compound & space group & method & result \\
\hline
HfO$_{7}$PbSi$_{2}$ & C2 & r²SCAN shifted to the HSE06 gap with spin–orbit coupling & zero-frequency electronic refractive index 1.91; ε$_{∞}$ 3.64; refractive index n (λ = 589 nm) 1.94; long-wavelength Δn 0.073; double refraction for 589 nm light 0.078; Abbe number (ν$_{d}$) 34 \\
C$_{11}$H$_{8}$N$_{2}$ & P-1 & r²SCAN+rVV10 shifted to the HSE06 gap & zero-frequency electronic refractive index 1.93; ε$_{∞}$ 3.71; refractive index n (λ = 589 nm) 2.07; long-wavelength Δn 0.747; double refraction for 589 nm light 1.004; direct-transition absorption onset at α = 1 × 10⁴ cm⁻¹ 3.27 eV \\